barium (Ba) [Im-3m]; BLYP; unit cell volume (2 atoms) 132.8 Å³
gamma-titanium aluminide; PET-OMAD-S (machine-learned potential); unit cell volume 31.55 Å³; number of atoms in the cell 2
RbAgCu2Cl4 [I222]; r²SCAN+rVV10; unit cell volume 398.9 Å³; number of formula units Z 2
Ti2InN [P63/mmc]; r²SCAN+rVV10; conventional cell volume 113.4 Å³; number of atoms in the cell 8
V2WNb2 [R-3m]; MACE-MPA-0 (machine-learned potential); cell volume V (hexagonal axes, 15 atoms) 239.0 Å³
NaHg [Pm-3m]; r2SCAN; cell volume V 49.31 Å³; number of atoms in the cell 2
C15 LaRh2; PBEsol; unit-cell volume (Z = 8) 435.3 Å³
CdCuO2 [P4/mmm]; MACE-MPA-0 (machine-learned potential); unit cell volume 48.19 Å³; number of atoms in the cell 4
WPd3 [Fmmm]; PBEsol; conventional cell volume 232.4 Å³; number of formula units Z 4
CuPt-ordered Ga2AsSb [R3m]; MACE-MPA-0 (machine-learned potential); unit cell volume (hexagonal axes) 321.6 Å³; number of formula units Z 3
iron(II,III) oxide (Fe3O4) [Imma]; r2SCAN; unit-cell volume 292.3 Å³; number of atoms in the cell 28
cotunnite-type calcium hydride [Pnma]; CHGNet 0.3.0 (machine-learned potential); unit-cell volume 142.0 Å³; number of atoms in the cell 12